Calculated properties

When Ca2N (R-3m) is calculated with MS2, the unit cell volume (hexagonal axes, Z = 3) is 214.7 Å³ and the volume per atom is 23.85 Å³.
We ran SevenNet-l3i5 (machine-learned potential) on TiCrN2 (Pmm2) and found that its unit cell volume (4 atoms) is 35.45 Å³.
When ReB2-type WB2 is calculated with optB86b-vdW, the unit cell volume (Z = 2) is 57.36 Å³ and the volume per atom is 9.560 Å³.
When LaAl2Ge2 (P-3m1) is calculated with GGA-PBE, the unit cell volume (5 atoms) is 115.1 Å³.
When Ca2MgRh2 (C2/m) is calculated with GGA-PBEsol, the unit cell volume is 208.1 Å³ and the number of formula units Z is 2.
We ran PET-OMAD-S (machine-learned potential) on TiMo (Cmmm) and found that its unit cell volume is 61.48 Å³ and its number of atoms in the cell is 4.
When Y2Pt4InSn3 (P-4m2) is calculated with r²SCAN, the unit cell volume is 216.9 Å³ and the number of formula units Z is 1.
We ran r²SCAN on IrAlSi (Pnma) and found that its unit cell volume (12 atoms) is 189.2 Å³.
When Zn5SnSe4Te2 (Pmm2) is calculated with GGA-PBEsol, the unit cell volume (12 atoms) is 257.7 Å³.
We ran GGA-PBE on Pd2Pt4Ge3 (Amm2) and found that its unit cell volume is 283.6 Å³ and its number of formula units Z is 2.
When rock-salt ScN (Fm-3m) is calculated with r²SCAN, the unit cell volume is 91.60 Å³, the number of formula units Z is 4 and the volume per atom is 11.45 Å³.
When columbite CaNb2O6 is calculated with GGA-PBEsol, the unit cell volume is 447.5 Å³, the number of formula units Z is 4 and the volume per atom is 12.43 Å³.